Simulation summary

DFT (r2SCAN) predicts that interstitial Ru diffusion in zinc-blende aluminum arsenide (charge state 0, unpaired electrons: 2) has a migration barrier in all three dimensions of 1.48 eV.